DFT results

compound, symmetry, case, theory, unpaired electrons (charge +2), unpaired electrons (charge +1), unpaired electrons (charge 0)
Cd4BeSe5, I-4, Se(i) defect, r²SCAN+rVV10 with HSE06 band edges, 0.00, 1, 0.00